Ba₂Pd₄Sn₃ (Cmce) by r2SCAN meta-GGA -> calculated band gap 0.0 eV